r²SCAN+rVV10 predicts that Ag(001) on Sn-ended Zr2SnC(0001) (211 MAX structure) has a work of interfacial separation per unit area of 2.15 J/m², a min(W_sep, 2γ_metal) of 2.15 J/m², a contact angle θ of 49 deg and a film–substrate separation of 2.32 angstrom.
r²SCAN+rVV10 gives Cmcm CaAg(111) on P42/mnm CrO2(110) an interface separation energy of 3.52 J/m², a shortest nearest-neighbor distance across the interface of 2.14 angstrom and a Φ(film) − Φ(substrate) of -2.90 eV.
r²SCAN+rVV10 gives ErNiSb(110) (F-43m) on top of Sb2S3(100) (Pnma) an interface separation energy of 1.39 J/m², a shortest nearest-neighbor distance across the interface of 2.16 angstrom and an interface dipole (ID) of -0.99 eV.
r²SCAN+rVV10 predicts that SiO2(001) (I-42d) on top of Ba3SiO5(001) (I4/mcm), fit 3 has an interface separation energy of 1.65 J/m², a shortest nearest-neighbor distance across the interface of 1.58 angstrom and an interface dipole (ID) of 2.85 eV.
r²SCAN+rVV10 predicts that Au(111) (Fm-3m) on top of CsCuO(110) (Cmcm) (remark: this method failed a lab check: work of separation) has an interface separation energy of 0.539 J/m².
r²SCAN+rVV10 gives the olivine-type Mg2SiO4(100)/Ni(111) interface (remark: this method failed a lab check: a work of adhesion's change between two substrates) a work of interfacial separation per unit area of 1.09 J/m², a min(W_sep, 2γ_metal) of 1.09 J/m² and a contact angle θ of 124 deg.
r²SCAN+rVV10 gives Im-3m W(110) on F-43m ZnSe(110) (remark: this method failed a lab check: work of separation) an interface separation energy of 2.19 J/m².
r²SCAN+rVV10 predicts that C2/m CoGe(110) on Fm-3m Na2Se(111) (remark: this method failed a lab check: work of separation) has an interface separation energy of 0.752 J/m².